Computed values

| compound | symmetry | system | method | remark | r2SCAN H₂S(g) dissociative chemisorption barrier [eV] |
|---|---|---|---|---|---|
| SrPd2Ga3 | Cmcm | (100) surface | r²SCAN | on the SrGa side of (100), with the saddle 0.51 eV below the gas | 0.00 |